Li₂SO₄·H₂O in P2₁, monoclinic by r2SCAN → phonon free energy at 50 K 136 meV per atom, phonon free energy at 100 K 134 meV per atom, phonon free energy at 200 K 127 meV per atom, phonon free energy at 298 K 115 meV per atom, phonon free energy at 600 K 48 meV per atom, phonon free energy at 1000 K -88 meV per atom
Cu₃Al in I4/mmm, tetragonal by r2SCAN → λ_dip (reflectance) 540 nm, reflectance at the dip 36 %
Ca₂YbSb₂ in P3̄m1, trigonal, 121Sb nuclear gamma resonance (NGR) spectrum by r2SCAN+rVV10 → antimony isomer shift referenced to InSb 1.49 mm/s, e²qQ for Sb -0.60 mm/s, EFG tensor eigenvalue Vzz for Sb 1.36 ×10²¹ V/m², quadrupole asymmetry parameter for antimony 0.00
ZnIr₂Se₄ in Fd3̄m, cubic, conduction-band electrons by r2SCAN with spin–orbit coupling (remark: The undoped crystal's own electrons and holes change the coefficient by 10 μV/K or more up to 10¹⁹ per cm³ at 900 K, and the second set's often at heavier doping and lower temperature too. Those values hang on the gap, and on giving electrons and holes the same relaxation time. r2SCAN usually makes a gap too narrow. HSE06 gives these bands a gap of 1.59 eV) → 300 K Seebeck coefficient when doped to 1e+18 carriers per cubic centimeter -497 μV/K, 300 K Seebeck coefficient when doped to 1e+19 carriers per cubic centimeter -302 μV/K, 300 K Seebeck coefficient when doped to 1e+20 carriers per cubic centimeter -131 μV/K, 300 K Seebeck coefficient when doped to 1e+21 carriers per cubic centimeter -55 μV/K
TeSeO₆ in R3̄, rhombohedral, +1.2% uniaxial strain parallel to [0001] by rev-vdW-DF2 → average volume per atom 11.2 Å³/atom
WSeTe/WTeS bilayer by r2SCAN+rVV10 with HSE06 band edges → conduction band offset of WSeTe with respect to WTeS 1.126 eV
scheelite-type BaWO4 in I41/a, Nb on W's site by DD-RSH-CAM (remark: further charges may be stable) → (+1/-1) level relative to the valence band maximum 3.07 eV, (+1/-1) level's depth below the conduction band minimum 5.20 eV
a-Co₀.₆₉Y₀.₂₄B₀.₀₇ by r2SCAN (remark: a learned potential made the glass) → density 6.86 g/cm³
NiAl (110) in contact with rock salt-type KBr (110) by r2SCAN+rVV10 with HSE06 band edges → Schottky barrier Φn 2.74 eV
Ca₆N₂Te₃ in R3̄c, rhombohedral by r2SCAN+rVV10 → EFG tensor eigenvalue Vzz for Ca 4.40 ×10²¹ V/m², quadrupole asymmetry parameter for calcium 0.42, Ca NQCC (absolute value) 4.34 MHz, highest pure quadrupole resonance frequency of calcium 0.914 MHz, EFG tensor eigenvalue Vzz for Te -6.49 ×10²¹ V/m², quadrupole asymmetry parameter for tellurium 0.39
KSnH in P21/m by BEEF-vdW → calculated Eg 0.38 eV
CdTe₀.₆₂₅S₀.₃₇₅/CdTe₀.₉₃₇₅Se₀.₀₆₂₅, strained to CdSe₀.₆₂₅Te₀.₃₇₅ (001) by HSE06 with spin–orbit coupling → conduction band offset of CdTe0.9375Se0.0625 with respect to CdTe0.625S0.375 0.259 eV, valence band offset of CdTe0.625S0.375 with respect to CdTe0.9375Se0.0625 -0.316 eV, calculated band gap Eg of CdTe0.625S0.375 1.215 eV, calculated band gap Eg of CdTe0.9375Se0.0625 1.158 eV